Q: What does r2SCAN+rVV10 give for CdAlBS₄ in I4̄?
A: The unit cell volume (14 atoms) is 283.4 Å³ and the volume per atom is 20.24 Å³.

Task: estimate the PBEsol result for TaO2Cl in P4/mmm.
Answer: unit cell volume 72.94 Å³ and number of atoms in the cell 4

Q: What does PBEsol give for La₄CuAl in P4/mmm?
A: The volume of the unit cell (Z = 1) is 162.8 Å³.

Q: What does r2SCAN give for MgTa₃Fe₈ in R3m?
A: The conventional cell volume (hexagonal axes) is 481.3 Å³ and the number of atoms in the cell is 36.

Task: estimate the PBE result for cubic Y2O3 in Ia-3.
Answer: cell volume (Z = 16) 1211 Å³ and volume per atom 15.14 Å³

Q: What does PBE+U give for Mn₂Os₂O₇ in Fd3̄m?
A: The volume of the conventional unit cell (Z = 8) is 1031 Å³.

Task: estimate the HSEsol result for TiMnRhSi in F-43m.
Answer: unit cell volume 195.0 Å³ and number of formula units Z 4

Task: estimate the SevenNet-l3i5 (machine-learned potential) result for WNbAlC in P6̄m2.
Answer: unit-cell volume 113.6 Å³ and number of formula units Z 2